orthorhombic Zr3Nb5Pd2 intermetallic in #38 was studied in DFT (PBEsol) (remark: doubtful: the cell and its end members may not have kept one structure), where its ΔE_mix vs. Fmmm Nb4Pd and Fmmm Zr4Pd equals 76.29 meV per atom.